First-principles data

## RbMnVF6 (space group #149)
MACE-MPA-0 (machine-learned potential) results
lowest zone-center optical phonon frequency (negative if imaginary): 67.78 1/cm